| compound | symmetry | theory | result |
|---|---|---|---|
| BaGa₄Pt₂ | Immm, no. 71 | r²SCAN | C11 202 GPa; C12 100 GPa; C13 37.5 GPa; C22 135 GPa; C23 39.7 GPa; C33 152 GPa |
| Al₇Ga₂V₂ | C2/m, no. 12 | r²SCAN | C44 67.9 GPa; C55 48.4 GPa; C66 67.8 GPa; C15 -13.7 GPa; C25 -3.7 GPa |
| molybdenum nitride trichloride (MoNCl₃) | P1̄, no. 2 | r2SCAN+rVV10 | C45 1.8 GPa; C46 0.1 GPa; C56 2.2 GPa |
| Ba₈GaN₂ | C2/m, no. 12 | r2SCAN+rVV10 | C44 5.0 GPa; C55 5.1 GPa; C66 3.1 GPa; C15 0.7 GPa; C25 -0.5 GPa; C35 0.6 GPa |
| HfIr₉Ta₂ | P4/mmm, no. 123 | r²SCAN | C11 534 GPa; C12 233 GPa; C13 231 GPa; C33 530 GPa; C44 255 GPa; C66 261 GPa |
| Sr2Co2As2N | C2/m | r²SCAN | C11 143 GPa; C12 21.7 GPa; C13 34.8 GPa; C22 128 GPa; C23 49.9 GPa; C33 93.3 GPa |
| CrNi₃Pt₄ | I4/mmm, no. 139 | r²SCAN | C11 325 GPa; C12 171 GPa; C13 167 GPa; C33 276 GPa; C44 126 GPa; C66 126 GPa |
| LaNbO₆Sr₂ | C2/m, no. 12 | r²SCAN | C46 -10.9 GPa |
| potassium tetraperoxotantalate (K₃Ta(O₂)₄) | I4̄2m, no. 121 | r²SCAN | C11 90.3 GPa; C12 28.7 GPa; C13 16.9 GPa; C33 54.1 GPa; C44 12.7 GPa; C66 17.1 GPa |
| La3Ru2Pd | P4/mmm | r²SCAN | C11 136 GPa; C12 48.7 GPa; C13 68.7 GPa; C33 143 GPa; C44 13.2 GPa; C66 9.3 GPa |
| NNiZr₃ | Cmcm, no. 63 | r²SCAN | C44 69.1 GPa; C55 99.5 GPa; C66 77.1 GPa |
| SbSe₂Y₄ | Cmcm, no. 63 | r2SCAN+rVV10 | C11 118 GPa; C12 58.6 GPa; C13 57.4 GPa; C22 99.9 GPa; C23 63.5 GPa; C33 102 GPa |
| Al₂Ga₅ | C2/c, no. 15 | r²SCAN | C44 26.4 GPa; C55 11.6 GPa; C66 21.9 GPa; C15 11.3 GPa; C25 -5.8 GPa; C35 4.8 GPa |
| anti-post-perovskite NPV₃ | - | r²SCAN | C11 384 GPa; C12 181 GPa; C13 171 GPa; C22 312 GPa; C23 184 GPa; C33 500 GPa |
| Ba₂CaPdSr | P4/mmm, no. 123 | r²SCAN | C11 33.6 GPa; C12 9.9 GPa; C13 11.4 GPa; C33 31.6 GPa; C44 10.7 GPa; C66 7.4 GPa |
| BaGeIn₂Pd | I4mm, no. 107 | r²SCAN | C11 95.8 GPa; C12 32.0 GPa; C13 50.5 GPa; C33 102 GPa; C44 31.5 GPa; C66 30.2 GPa |